AuCu3 in No. 47
functional: r2SCAN meta-GGA
cell volume V (4 atoms): 52.23 Å³

Sc6Bi2SbSe3 in No. 12
functional: r2SCAN meta-GGA
conventional cell volume: 559.8 Å³
number of formula units Z: 2

LaIn2BiTe3S in Pm
functional: PET-OMat-S (machine-learned potential)
unit cell volume (8 atoms): 282.5 Å³
volume per atom: 35.31 Å³

rock-salt ZnO in Fm-3m
functional: r2SCAN meta-GGA
unit cell volume: 77.71 Å³
number of atoms in the cell: 8
volume per atom: 9.713 Å³

L11 CoPt in R-3m
functional: DFT (PBE)
unit-cell volume (hexagonal axes): 81.67 Å³
number of formula units Z: 3

YSc2InN4 in No. 25
functional: PET-OMAD-S (machine-learned potential)
cell volume V (Z = 1): 98.43 Å³

NbRu3 in No. 194
functional: DFT (PBEsol)
conventional cell volume: 114.3 Å³
number of formula units Z: 2

Ti3NbCN3 in No. 123
functional: SevenNet-l3i5 (machine-learned potential)
volume of the conventional unit cell: 81.22 Å³
number of atoms in the cell: 8